Calculated properties

[r2SCAN+rVV10] triclinic RuWO4N [P-1, no. 2]: magnetic moment = 0.00 μB/formula unit
[r2SCAN] tetragonal Ca2GeAsN2 [P4mm, no. 99]: magnetic moment = 0.00 μB per formula unit
[r2SCAN] Tl4In2Cr3Hf3Se16 [P2]: magnetic moment = 0.00 μB per formula unit
[r2SCAN+rVV10] tetragonal Sr2SnBi2 [P4/mbm, no. 127]: total spin moment = 0.00 μB/formula unit
[r2SCAN] orthorhombic BaZn2(BO3)2 [P212121, no. 19]: total magnetic moment = 0.00 μB per formula unit
[r2SCAN] tetragonal ZrAg2Si2 [I4/mmm, no. 139]: net moment per formula unit = 0.00 μB
[r2SCAN] monoclinic Y2Cr3Ge [C2, no. 5]: total magnetic moment = 0.00 μB/formula unit
[r2SCAN] orthorhombic Dy6TlSi2 [Immm, no. 71] (remark: 4f moments left out): net magnetic moment = 0.4 μB/formula unit
[r2SCAN+D4] monoclinic H4BIO4 [P21, no. 4]: magnetic moment per formula unit = 0.00 μB
[r2SCAN] tetragonal YCo2Si2 [P4/nmm, no. 129]: net magnetic moment = 0.00 μB per formula unit
[r2SCAN+U] monoclinic Sc2V3F15 [P2/m, no. 10]: net magnetisation = 0.00 μB per formula unit
[r2SCAN] orthorhombic Na3CoO4 [Pmn21, no. 31]: magnetic moment = 0.00 μB per formula unit
[r2SCAN+rVV10] hexagonal Zr2SbN [P63/mmc, no. 194]: magnetic moment = 0.00 μB/formula unit
[r2SCAN] Lu12Zr10GeSiO42 [P1]: magnetic moment = 0.00 μB per formula unit
[r2SCAN] melilite-type Nd2Be2GeO7 (remark: 4f moments left out): total magnetic moment = 0.00 μB/formula unit
[r2SCAN+rVV10] tetragonal K3VSe4 [I-42m, no. 121]: magnetic moment = 0.00 μB per formula unit